Be2TeSe in R3m by r2SCAN -> density ρ 4.68 g/cm³, ΔE vs. competing phases 49 meV/atom, cohesion energy 3.75 eV atom⁻¹
Na2Ni(AsO4)(CO3) in P21/m by r²SCAN+U -> enthalpy of formation -1.61 eV atom⁻¹
tetragonal Ta2Ni(101)/tetragonal InGaAs2(100) [zincblende (110)] interface by r²SCAN+rVV10 with HSE06 band edges (remark: this method failed a lab check: a barrier's change between two metals on one substrate) -> ΦBn 0.0464 eV, ΦBp 0.513 eV
rhombohedral Tc7N in R-3, #148 by r2SCAN -> enthalpy of formation -0.07 eV atom⁻¹
tetragonal Fr2PbCl4 in I4/mmm, #139 by r²SCAN+rVV10 -> EFG tensor eigenvalue Vzz for Fr -6.57 ×10²¹ V/m², EFG asymmetry (Fr) 0.00, EFG tensor eigenvalue Vzz for Pb -4.31 ×10²¹ V/m², EFG asymmetry (Pb) 0.00
monoclinic Ba2SrPbPt2O6 in Cm, #8, (010) biaxial strain, ε = +0.8% by HSE06 -> a 13.77 Å, lattice constant b 3.992 Å, length of lattice vector c 7.613 Å, density ρ 8.722 g/cm³, average nearest-neighbor distance 2.204 Å, minimum first-shell coordination distance d_min of O 2.012 Å
monoclinic ScIn2AlN4 in P2/m, #10 by PBEsol (remark: without LO-TO splitting) -> ω_max(Γ) 635 cm⁻¹
monoclinic KTlV2O6 in C2/c, #15 by r2SCAN -> mean atomic volume 17.5 Å³/atom